First-principles data

Calculations on Sc2PdAu (P4/mmm, tetragonal) with vdW-DF-cx yield a volume of the unit cell of 73.01 Å³ and a number of atoms in the cell of 4. With DFT (PBEsol), we obtain for MoPt (Pmma) a volume of the unit cell (4 atoms) of 59.50 Å³ and a volume per atom of 14.87 Å³. With DFT (r2SCAN), we obtain for BaFeSb2 (I4/mmm, tetragonal) a volume of the unit cell of 473.8 Å³, a number of atoms in the cell of 16 and a volume per atom of 29.61 Å³. Calculations on VPdBe (Pnma, orthorhombic) with DFT (r2SCAN) yield a volume of the unit cell (Z = 4) of 146.0 Å³. Calculations on NaGe (Fd-3m, cubic) with DFT-LDA yield a volume of the unit cell (Z = 8) of 324.3 Å³. With PET-OMAD-S (machine-learned potential), we obtain for SrYPtGa (Amm2) a volume of the unit cell (Z = 2) of 201.8 Å³ and a volume per atom of 25.23 Å³. Calculations on Ti3Pd2PtIn3 (P-62m, hexagonal) with DFT-LDA (remark: doubtful) yield a volume of the unit cell of 149.4 Å³ and a number of formula units Z of 1. With DFT (r2SCAN), we obtain for NaBe4SbO7 (F-43m, cubic) a volume of the unit cell (52 atoms) of 453.4 Å³. With DFT (r2SCAN), we obtain for Ba2Zn3CdO6 (C2, monoclinic) a volume of the unit cell of 336.4 Å³ and a number of formula units Z of 2. Calculations on Rb6Cl5Br (Cmmm, orthorhombic) with PET-OMAD-S (machine-learned potential) yield a volume of the unit cell (24 atoms) of 722.7 Å³. With r2SCAN+U, we obtain for V2O3F3 (P1) a volume of the unit cell of 297.8 Å³ and a number of formula units Z of 3. With PET-MAD-S 1.6 (machine-learned potential), we obtain for Ge5C3 (P-43m, cubic) a volume of the unit cell of 114.8 Å³, a number of atoms in the cell of 8 and a volume per atom of 14.35 Å³. Calculations on ilmenite-type NiTiO3 with DFT (PBEsol) yield a volume of the unit cell (hexagonal axes, Z = 6) of 293.7 Å³ and a volume per atom of 9.790 Å³. Calculations on Na2InH5 (P4/mmm, tetragonal) with DFT (PBEsol) yield a volume of the unit cell of 115.8 Å³ and a number of atoms in the cell of 8. With DFT (PBE), we obtain for rock-salt ScAs (Fm-3m, cubic) a volume of the unit cell of 165.4 Å³ and a number of atoms in the cell of 8. With r2SCAN+rVV10, we obtain for NbRu3SnSb3 (R3, rhombohedral) a volume of the unit cell (hexagonal axes) of 435.4 Å³ and a number of atoms in the cell of 24. With DFT (r2SCAN), we obtain for Rh8SnSb2 (Immm) a volume of the unit cell (22 atoms) of 353.3 Å³. With SevenNet-0 (machine-learned potential), we obtain for Ti2CrSi2 (P4/mbm, tetragonal) a volume of the unit cell of 142.3 Å³ and a number of formula units Z of 2. Calculations on chalcopyrite CuInTe2 with MS2 yield a volume of the unit cell of 473.1 Å³, a number of atoms in the cell of 16 and a volume per atom of 29.57 Å³. Calculations on ZrTiS4 (C2/m, monoclinic) with DFT-LDA yield a volume of the unit cell of 231.0 Å³ and a number of formula units Z of 2. With DFT (r2SCAN), we obtain for Ag2Zn2SiO5 (P-1) a volume of the unit cell (Z = 8) of 1100 Å³. With MACE-MPA-0 (machine-learned potential), we obtain for LiCuGa2O4 (P-6m2, hexagonal) a volume of the unit cell of 90.69 Å³ and a number of formula units Z of 1. Calculations on Mg2ZnO3 (P-3m1, trigonal) with DFT (r2SCAN) yield a volume of the unit cell (Z = 1) of 56.49 Å³. With DFT-LDA, we obtain for Sn (P63/mmc, hexagonal) a volume of the unit cell of 273.9 Å³ and a number of atoms in the cell of 8. Calculations on Sc4SbP2S (Cmmm) with DFT (r2SCAN) yield a volume of the unit cell of 320.9 Å³ and a number of formula units Z of 2. With SevenNet-0 (machine-learned potential), we obtain for thortveitite (Sc2Si2O7) (C2/m, monoclinic) a volume of the unit cell of 260.3 Å³ and a number of atoms in the cell of 22. Calculations on Zr2SnGeO8 (I-42m, tetragonal) with rigid-ion Morse (force field) yield a volume of the unit cell of 262.9 Å³, a number of formula units Z of 2 and a volume per atom of 10.96 Å³. With revPBE, we obtain for L21 Co2MnSn a volume of the unit cell of 218.9 Å³ and a number of formula units Z of 4. Calculations on Ba7Bi3O2 (I4/mmm) with DFT (r2SCAN) yield a volume of the unit cell (24 atoms) of 853.7 Å³. With DFT (PBEsol), we obtain for UIr2Si2 (P4/nmm, tetragonal) (remark: not the ground state) a volume of the unit cell of 161.6 Å³ and a number of formula units Z of 2. With DFT (r2SCAN), we obtain for V4CrRh (Cmmm) a volume of the unit cell of 155.6 Å³ and a number of atoms in the cell of 12. Calculations on CdSn2Br6 (R-3m) with r2SCAN+rVV10 yield a volume of the unit cell (hexagonal axes) of 860.8 Å³ and a number of formula units Z of 3.